Computed values

Crystal, Space group, Method, Remark, Result
YIn30MoSe40S8, #1, r2SCAN+rVV10, the magnetic order is undecided, magnetic moment 3.00 μB per formula unit
Ca3Al2Sb4, #58, HSE, -, total spin moment 0.00 μB/formula unit
YFeCd5, #123, HSE, not the ground state, magnetic moment 0.00 μB per formula unit
TaNiBe2B2, #65, r²SCAN, -, net moment per formula unit 0.00 μB